Computed values

[r²SCAN] Ru4Ca2Sr2Si3Ge (I4mm, #107): unit-cell volume = 517.2 Å³, number of formula units Z = 2
[PBEsol] Al6Co5Pt (Cmmm, #65): unit-cell volume = 283.3 Å³, number of formula units Z = 2
[r²SCAN] Li2RbCs3P2 (Pm, #6): unit-cell volume = 276.5 Å³, number of formula units Z = 1, volume per atom = 34.57 Å³
[r²SCAN] VZr3HfN5 (I4mm, #107) (remark: not the ground state): unit-cell volume (20 atoms) = 231.6 Å³